CuNiSi [P6_3/mmc] by r²SCAN => density 7.44 g/cm^3, energy above the convex hull of competing phases 51 meV atom⁻¹, E_coh 4.68 eV atom⁻¹, D(E_F) 0.23 per eV per atom
ZrFe2Ag2O5 [P-1] by r2SCAN+U => density 6.76 g/cm^3, energy above the convex hull of competing phases 96 meV atom⁻¹, D(E_F) 0.05 per eV per atom
SnCrF5 [Immm] by r2SCAN+U => density 3.98 g/cm^3
BiCrO4F [C2/m] by r2SCAN+U => density 5.10 g/cm^3, energy above the convex hull of competing phases -10 meV atom⁻¹
zinc-blende beryllium selenide [F-43m] by r2SCAN+rVV10 => density 4.28 g/cm^3, energy above the convex hull of competing phases -943 meV atom⁻¹, E_coh 4.24 eV atom⁻¹; vs experiment: density 4.315 g/cm³ (sphalerite), cohesive energy 725 kJ/mol, or 3.76 eV per atom (heats of formation)
half-Heusler yttrium platinum antimonide by r2SCAN+rVV10 => density 9.55 g/cm^3, energy above the convex hull of competing phases -163 meV atom⁻¹, E_coh 5.76 eV atom⁻¹
Ti2ZnO4 [Fd-3m] by r²SCAN (remark: doubtful: the cells may be in different spin or electronic states, so their differences needn't come from the stated change) => density 4.940 g/cm^3, mean nearest-neighbor separation 1.981 Å, lattice parameter a 8.460 Å, average Zn-site bond length (4 nearest neighbors) 1.955 Å
Sr3Mn2O7 [I4/mmm] by r²SCAN => density 5.59 g/cm^3, energy above the convex hull of competing phases 13 meV atom⁻¹, E_coh 5.35 eV atom⁻¹
Ga2AlZr6C3 [C2/m] by r²SCAN => density 6.096 g/cm^3, mean nearest-neighbor separation 2.468 Å, lattice parameter a 5.761 Å, lattice parameter b 9.977 Å, unit-cell edge length c 7.361 Å, β angle of the conventional unit cell 105.1 degrees
amorphous Si71Sc20La9 oxide by a learned potential => density 2.858 g/cm^3, atom density 69.127 atoms/nm³, average cation coordination 4.550
non-crystalline (Ta2O5)0.471(SiO2)0.441(TeO2)0.088 by r2SCAN+rVV10 (remark: a learned potential made the glass) => density 5.87 g/cm^3
SnPbZnMgSe4 [P2/m] by r²SCAN => density 6.337 g/cm^3, mean nearest-neighbor separation 2.805 Å, lattice parameter a 7.030 Å, lattice parameter b 4.042 Å, unit-cell edge length c 7.143 Å, β angle of the conventional unit cell 109.2 degrees